{"formula": "C₂₆H₂₄Cl₆N₂O₂Pt", "sg": "P1̄", "xc": "r2SCAN+rVV10", "distance between the nearest hydrogen and oxygen atoms [angstrom]": 0.97, "distance between the nearest nitrogen and hydrogen atoms [angstrom]": 1.04, "distance between the nearest hydrogen and carbon atoms [angstrom]": 1.08, "distance between the nearest nitrogen and carbon atoms [angstrom]": 1.34, "NN C–C separation [angstrom]": 1.36, "distance between the nearest hydrogen and chlorine atoms [angstrom]": 2.32}
{"formula": "Ga₃CrY₃Ge₂", "sg": "P6̄2m", "xc": "r²SCAN", "magnitude of the Ge quadrupole coupling constant [MHz]": 50.7, "frequency of the uppermost Ge NQR line [MHz]": 8.45}
{"formula": "Na2Ba2B10O17(OH)2", "sg": "C2", "case": "at 600 K", "xc": "r²SCAN", "50% thermal conductivity accumulation frequency [cm-1]": 67, "90% thermal conductivity accumulation frequency [cm-1]": 553}
{"formula": "FeTb₆Sb₂", "sg": "P6̄2m", "xc": "r2SCAN+rVV10", "average QTAIM charge of Tb [e]": 1.05, "average QTAIM charge of Fe [e]": -2.34, "average QTAIM charge of Sb [e]": -1.98}
{"formula": "GaSr₃Na₃P₄", "sg": "P6₃mc", "case": "at a temperature of 600 K", "xc": "r2SCAN+rVV10", "ω at 50% κph accumulation (100 nm grains) [cm-1]": 42, "ω at 90% κph accumulation (100 nm grains) [cm-1]": 135}
{"formula": "MgCoTi(PO4)3", "sg": "R3c", "xc": "HSE06", "highest Co on-site moment magnitude within atom-centered spheres [Bohr magnetons]": 3.13}
{"formula": "Fe2ICl6", "sg": "C2/c", "xc": "r2SCAN+U+rVV10", "EFG asymmetry parameter η at the Fe site": 1, "electric field gradient Vzz at I [×10²¹ V/m²]": 117, "EFG asymmetry parameter η at the I site": 0.35, "magnitude of the I quadrupole coupling constant [MHz]": 1948, "frequency of the uppermost I NQR line [MHz]": 571}
{"formula": "UCoAl4", "sg": "P-62m", "xc": "r²SCAN", "net spin moment [μ_B/atom]": 0.00}
{"formula": "PtZnSr₃O₆", "sg": "R3̄c", "case": "electron transport", "xc": "r2SCAN + SOC", "remark": "The electrons are so heavy that they may hop rather than move in bands, which the calculation assumes", "S (900 K, doping 1e+18 cm⁻³) [μV K⁻¹]": -889, "S (900 K, doping 1e+19 cm⁻³) [μV K⁻¹]": -691, "S (900 K, doping 1e+20 cm⁻³) [μV K⁻¹]": -493, "S (900 K, doping 1e+21 cm⁻³) [μV K⁻¹]": -293}
{"formula": "AmS₂ (americium disulfide)", "sg": "P2₁/m", "xc": "PBEsol", "remark": "not the ground state", "density of states within about 0.4 eV of the Fermi energy [states/eV per atom]": 1.476}
{"formula": "ordered In₁.₅Al₀.₅S₃", "sg": "Cm", "case": "under +2.4% shear between [100] and [010]", "xc": "HSE06+D3(BJ)", "remark": "doubtful: the cells may differ in a second way, such as a distortion that only some of them made, so their differences needn't come from the stated change", "wavenumber of the lowest-lying optical phonon at the Brillouin zone centre (negative if imaginary) [cm-1]": 24.11}
{"formula": "BaPdIrO6", "sg": "P312", "xc": "r2SCAN and HSE06", "square of the largest thickness-shear coupling factor k [%]": 1.0, "maximum effective transverse piezoelectric coefficient e31,f [C m⁻²]": 0.34, "highest piezoelectric harvester figure of merit [GPa]": 0.85}
{"formula": "ZnCeF₆", "sg": "R3̄", "xc": "r²SCAN", "in-plane (ab) hole effective mass [m_0]": 4.3, "c-axis hole effective mass [m_0]": 2.2}
{"formula": "Ge₃₁Se₆₉ glass", "xc": "r2SCAN with HSE06's shift", "remark": "a learned potential made the glass", "real part of the refractive index at 1550 nm": 2.465}
{"formula": "Ni₃Ba₂N₂", "sg": "Cmce", "case": "double counting: following, bands: r2scan, kelvin: 600, wavelength: 5000", "xc": "r2SCAN+DMFT at 600 K with no U on the anions, paramagnetic, from the conductivity under 0.5 eV", "DMFT plasma energy from the partial conductivity sum rule with a cutoff of 0.5 eV [eV]": 2.51}
{"formula": "Al₃CuScY₂Ge₂", "sg": "Amm2", "xc": "r²SCAN", "magnitude of the Ge quadrupole coupling constant [MHz]": 42.4, "frequency of the uppermost Ge NQR line [MHz]": 7.03}
{"formula": "Sn3Ge2Si7", "sg": "P3m1", "xc": "r2SCAN+SOC", "volume [Å3/atom]": 24.0}
{"formula": "In₂CaSr₂As₄", "sg": "C2/m", "xc": "r2SCAN+rVV10", "∂Eg/∂p [meV/GPa]": -26.8, "computed derivative of the band gap with respect to ln V [eV]": 1.23, "incompressibility K [GPa]": 45.8}
{"formula": "GaCuSeS", "sg": "I2₁2₁2₁", "case": "selenium vacancy defect (Vac_{Se})", "xc": "DD-RSH-CAM", "transition level (+2/0) above Ev [eV]": 0.49, "transition level (+2/0) below Ec [eV]": 1.81}
{"formula": "CdCu₂SiS₄", "sg": "Pmn2₁", "lab value": "band gap 2.45 eV (orthorhombic)", "xc": "HSE06", "computed Eg^dir [eV]": 2.38}
{"formula": "CoZnS₂", "sg": "P4̄m2", "case": "keeping the ZnCoSe₂ lattice", "xc": "r2SCAN+rVV10", "maximum local spin moment [Bohr magnetons]": 2.311}
{"formula": "AgInₓBi₁₋ₓSe₂ (x = 0.75)", "sg": "R3̄m", "case": "random substitutional alloy", "xc": "r²SCAN", "volume [Å3/atom]": 23.1}
{"formula": "TaTe4I", "sg": "P-1", "case": "self-trapped electron", "xc": "r2SCAN+rVV10", "remark": "no self-trapped carrier was found", "self-trapping energy EST [eV]": 0.00}
{"formula": "InFe₂Si", "sg": "P4/mmm", "xc": "r2SCAN+SOC", "density of states within about 0.2 eV of the Fermi energy [states/eV per atom]": 0.818, "maximum local spin moment [Bohr magnetons]": 1.824, "largest orbital moment magnitude on any atom [Bohr magnetons]": 0.052}